Simulation summary

| crystal | symmetry | system | functional | remark | result |
|---|---|---|---|---|---|
| chalcopyrite AgGaS2 | I-42d | electrons | r²SCAN + SOC | - | Seebeck coefficient at 900 K (doping 1e+18 per cm³) -425 μV/K; Seebeck coefficient at 900 K (doping 1e+19 per cm³) -234 μV/K; Seebeck coefficient at 900 K (doping 1e+20 per cm³) -87 μV/K |
| elpasolite YNaCs2F6 | Fm-3m | electrons | HSE06 + SOC | - | Seebeck coefficient at 900 K (doping 1e+18 per cm³) -536 μV/K; Seebeck coefficient at 900 K (doping 1e+19 per cm³) -339 μV/K; Seebeck coefficient at 900 K (doping 1e+20 per cm³) -157 μV/K |
| Janus SnSeS | P3m1 | electrons | HSE06 + SOC | - | Seebeck coefficient at 900 K (doping 1e+18 per cm³) -682 μV/K; Seebeck coefficient at 900 K (doping 1e+19 per cm³) -484 μV/K; Seebeck coefficient at 900 K (doping 1e+20 per cm³) -288 μV/K; Seebeck coefficient at 900 K (doping 1e+21 per cm³) -111 μV/K |
| Ag2InGaTe2Se2 | C2 | holes | r²SCAN + SOC | The undoped crystal's own electrons and holes change the coefficient by 10 μV/K or more up to 10¹⁸ per cm³ at 600 K and up to 10¹⁹ at 900 K, and the second set's often at heavier doping and lower temperature too. Those values, of which some even have their sign reversed, hang on the gap, and on giving electrons and holes the same relaxation time. r2SCAN usually makes a gap too narrow. HSE06 gives these bands a gap of 0.99 eV | Seebeck coefficient at 900 K (doping 1e+18 per cm³) -70 μV/K; Seebeck coefficient at 900 K (doping 1e+19 per cm³) 428 μV/K; Seebeck coefficient at 900 K (doping 1e+20 per cm³) 275 μV/K; Seebeck coefficient at 900 K (doping 1e+21 per cm³) 119 μV/K |
| monoclinic ordered HgGeAs0.5P1.5 | C2 | electrons | r²SCAN + SOC | The undoped crystal's own electrons and holes change the coefficient by 10 μV/K or more up to 10¹⁸ per cm³ at 600 K and up to 10¹⁸ at 900 K, and the second set's often at heavier doping and lower temperature too. Those values hang on the gap, and on giving electrons and holes the same relaxation time. r2SCAN usually makes a gap too narrow. HSE06 gives these bands a gap of 0.49 eV | Seebeck coefficient at 900 K (doping 1e+18 per cm³) -80 μV/K; Seebeck coefficient at 900 K (doping 1e+19 per cm³) -102 μV/K |
| monoclinic GeSiSe3 | C2/m | electrons | HSE06 + SOC | - | Seebeck coefficient at 900 K (doping 1e+18 per cm³) -573 μV/K; Seebeck coefficient at 900 K (doping 1e+19 per cm³) -376 μV/K; Seebeck coefficient at 900 K (doping 1e+20 per cm³) -194 μV/K; Seebeck coefficient at 900 K (doping 1e+21 per cm³) -98 μV/K |
| orthorhombic H3O5LiS | Pna21 | electrons | r²SCAN + SOC | - | Seebeck coefficient at 900 K (doping 1e+18 per cm³) -568 μV/K; Seebeck coefficient at 900 K (doping 1e+19 per cm³) -371 μV/K; Seebeck coefficient at 900 K (doping 1e+20 per cm³) -184 μV/K |
| trigonal MgCu2S2 | P-3m1 | electrons | r²SCAN + SOC | - | Seebeck coefficient at 900 K (doping 1e+18 per cm³) -438 μV/K; Seebeck coefficient at 900 K (doping 1e+19 per cm³) -247 μV/K; Seebeck coefficient at 900 K (doping 1e+20 per cm³) -113 μV/K |
| CaSiO3-walstromite | - | holes | HSE06 + SOC | - | Seebeck coefficient at 900 K (doping 1e+18 per cm³) 766 μV/K; Seebeck coefficient at 900 K (doping 1e+19 per cm³) 567 μV/K; Seebeck coefficient at 900 K (doping 1e+20 per cm³) 368 μV/K; Seebeck coefficient at 900 K (doping 1e+21 per cm³) 164 μV/K |
| orthorhombic ordered Sb2Se1.5S1.5 | Pmc21 | electrons | r²SCAN + SOC | The undoped crystal's own electrons and holes change the coefficient by 10 μV/K or more up to 10¹⁸ per cm³ at 900 K, and the second set's often at heavier doping and lower temperature too. Those values hang on the gap, and on giving electrons and holes the same relaxation time. r2SCAN usually makes a gap too narrow. HSE06 gives these bands a gap of 1.40 eV | Seebeck coefficient at 900 K (doping 1e+18 per cm³) -594 μV/K; Seebeck coefficient at 900 K (doping 1e+19 per cm³) -426 μV/K; Seebeck coefficient at 900 K (doping 1e+20 per cm³) -230 μV/K; Seebeck coefficient at 900 K (doping 1e+21 per cm³) -59 μV/K |
| orthorhombic AlSrH5 | Pbcm | holes | HSE06 + SOC | - | Seebeck coefficient at 900 K (doping 1e+18 per cm³) 717 μV/K; Seebeck coefficient at 900 K (doping 1e+19 per cm³) 520 μV/K; Seebeck coefficient at 900 K (doping 1e+20 per cm³) 334 μV/K; Seebeck coefficient at 900 K (doping 1e+21 per cm³) 190 μV/K |
| spinel In2ZnO4 | Fd-3m | holes | HSE06 + SOC | - | Seebeck coefficient at 900 K (doping 1e+18 per cm³) 917 μV/K; Seebeck coefficient at 900 K (doping 1e+19 per cm³) 719 μV/K; Seebeck coefficient at 900 K (doping 1e+20 per cm³) 521 μV/K; Seebeck coefficient at 900 K (doping 1e+21 per cm³) 322 μV/K |